compound & symmetry & theory & result \\
\hline
ZrVAl & P4mm, tetragonal & r²SCAN & mean Bader basin volume V_Bader of Zr 17.7 Å^3; mean Bader basin volume V_Bader of V 14.5 Å^3; mean Bader basin volume V_Bader of Al 19.9 Å^3 \\
NpPt5Si & P4/mmm & r²SCAN & mean Bader basin volume V_Bader of Np 16.3 Å^3; mean Bader basin volume V_Bader of Pt 18.7 Å^3; mean Bader basin volume V_Bader of Si 8.1 Å^3 \\
Eu3RuO7 & Cmcm, orthorhombic & r²SCAN & mean Bader basin volume V_Bader of Eu 14.9 Å^3; mean Bader basin volume V_Bader of Ru 9.8 Å^3; mean Bader basin volume V_Bader of O 13.0 Å^3 \\
LaYScMg & F-43m & r²SCAN & mean Bader basin volume V_Bader of La 32.4 Å^3; mean Bader basin volume V_Bader of Y 24.8 Å^3; mean Bader basin volume V_Bader of Sc 39.7 Å^3; mean Bader basin volume V_Bader of Mg 21.8 Å^3 \\
Ba2PdZn7 & P-4m2, tetragonal & r²SCAN & mean Bader basin volume V_Bader of Ba 26.5 Å^3; mean Bader basin volume V_Bader of Pd 23.6 Å^3; mean Bader basin volume V_Bader of Zn 20.0 Å^3 \\
BaPtIn2Sn & I4mm, tetragonal & r²SCAN & mean Bader basin volume V_Bader of Ba 27.5 Å^3; mean Bader basin volume V_Bader of Pt 29.1 Å^3; mean Bader basin volume V_Bader of In 24.0 Å^3; mean Bader basin volume V_Bader of Sn 30.9 Å^3 \\
LiTiBr4 & P2/m, monoclinic & r2SCAN+U+rVV10 & mean Bader basin volume V_Bader of Li 3.7 Å^3; mean Bader basin volume V_Bader of Ti 10.4 Å^3; mean Bader basin volume V_Bader of Br 34.9 Å^3 \\
RbTlMo2O8 & P-3m1, trigonal & r²SCAN & mean Bader basin volume V_Bader of Rb 26.3 Å^3; mean Bader basin volume V_Bader of Tl 15.3 Å^3; mean Bader basin volume V_Bader of Mo 11.6 Å^3; mean Bader basin volume V_Bader of O 19.2 Å^3 \\
Fe4CoAl & P4/mmm, tetragonal & r²SCAN & mean Bader basin volume V_Bader of Fe 13.0 Å^3; mean Bader basin volume V_Bader of Co 12.2 Å^3; mean Bader basin volume V_Bader of Al 7.1 Å^3 \\
MgAu8Ge2 & C2/m & r²SCAN & mean Bader basin volume V_Bader of Mg 5.5 Å^3; mean Bader basin volume V_Bader of Au 20.8 Å^3; mean Bader basin volume V_Bader of Ge 15.1 Å^3 \\
FeNb2VSe10 & Pm, monoclinic & r2SCAN+rVV10 & mean Bader basin volume V_Bader of Fe 10.9 Å^3; mean Bader basin volume V_Bader of Nb 12.7 Å^3; mean Bader basin volume V_Bader of V 10.1 Å^3; mean Bader basin volume V_Bader of Se 25.7 Å^3 \\
GaNb2F11 & Ibam & r²SCAN & mean Bader basin volume V_Bader of Ga 21.6 Å^3; mean Bader basin volume V_Bader of Nb 8.7 Å^3; mean Bader basin volume V_Bader of F 15.2 Å^3 \\